At the HSE06 level, FrTcO4 (I4_1/amd, No. 141) shows a calculated band gap of 5.0 eV.
At the r2SCAN level, Li2PbGeSe4 (Cm) shows a calculated band gap of 1.9 eV.
According to PBEsol, ordered RbCuS0.5Se0.5 (Amm2, No. 38) has a calculated band gap of 1.5 eV.
According to HSE06, Ti2NbSn (Cmcm, No. 63) has a calculated band gap of 0.0 eV.
At the HSE06 level, BePH3 (C2) shows a calculated band gap of 4.1 eV.
At the HSE06 level, KCoFe2Cl8 (P1, No. 1) shows a calculated band gap of 1.3 eV.
According to PBEsol, YScTa2O8 (P2, No. 3) has a calculated band gap of 4.1 eV.
At the BLYP level, ordered Ge0.75Si0.25O2 (C2/m, No. 12) shows a calculated band gap of 2.2 eV.
At the HISS level, FeRhPdZn(110) (F-43m, No. 216) (6.3-Å-thick slab) shows a calculated band gap of 0.0 eV.
According to HSE12s, Ti3Au (P4/mmm, No. 123) (+2% biaxial (001) strain at constant perpendicular cell length) has a calculated band gap of 0.0 eV. In experiments on unstrained Ti3Au (A15, Pm-3n), the band gap is 0 eV (a metal, no gap).
According to r2SCAN+rVV10, AgZr4Se8 (R-3m, No. 166) has a calculated band gap of 0.0 eV.
At the PBEsol+DMFT level, TiVCr2N4 (Pmm2, No. 25) (at 4.5 GPa) shows a calculated band gap of 0.0 eV.
At the r2SCAN level, Nb10ZnAl4 (P42/mnm) shows a calculated band gap of 0.0 eV.
At the r2SCAN+rVV10 level, AgCuSb2Se4 (C2) shows a calculated band gap of 0.0 eV.
According to r2SCAN, Sn2TeO6 (P-31m) has a calculated band gap of 2.1 eV.
At the HSE06 level, BaCdCoF6 (P-31c, No. 163) shows a calculated band gap of 4.3 eV.